Calculations on PbSe (space group #194) with r2SCAN+rVV10 yield a cell volume of 115.9 Å³ and a number of formula units Z of 2.